DFT results

With DFT (PBEsol), we obtain for Ti3Ru2Zn (space group P4/mmm) a unit cell volume (6 atoms) of 86.26 Å³.